1. MnRh3Al4 (P4/mmm): MACE-MPA-0 (machine-learned potential) cell volume (8 atoms) 106.9 Å³, volume per atom 13.37 Å³
2. CaMnSbO7 (P-3): r2SCAN+U+rVV10 unit cell volume 290.6 Å³, number of formula units Z 2